Task: estimate the r2SCAN+rVV10 result for Tl6W2TeO18 (P4_2/mnm).
Answer: unit cell volume (54 atoms) 715.5 Å³ and volume per atom 13.25 Å³